| Crystal | Symmetry | Theory | Result |
|---|---|---|---|
| Y3Pt4Al7 | No. 12 | r2SCAN | elastic constant (C44) 74.6 GPa; elastic constant (C55) 35.7 GPa; elastic constant (C66) 50.2 GPa; elastic constant (C15) -7.5 GPa; elastic constant (C25) -3.2 GPa; elastic constant (C35) 2.1 GPa |
| Sr2AlSn3 | No. 8 | r2SCAN | elastic constant (C46) -8.1 GPa |
| Ba2Pd5Ga4 | Fmmm | r2SCAN | elastic constant (C44) 34.5 GPa; elastic constant (C55) 48.3 GPa; elastic constant (C66) 21.3 GPa |
| ZrTa2B4 | No. 71 | r2SCAN | elastic constant (C11) 574 GPa; elastic constant (C12) 168 GPa; elastic constant (C13) 106 GPa; elastic constant (C22) 494 GPa; elastic constant (C23) 150 GPa; elastic constant (C33) 592 GPa |
| Tl2SiS3 | No. 2 | r2SCAN+rVV10 | elastic constant (C44) 9.5 GPa; elastic constant (C55) 12.1 GPa; elastic constant (C66) 10.0 GPa; elastic constant (C14) 1.0 GPa; elastic constant (C15) -8.1 GPa; elastic constant (C16) -5.5 GPa |